formula	symmetry	functional	volume per atom [Å^3/atom]
TaCO4	P42/mnm	r2SCAN+rVV10	13.2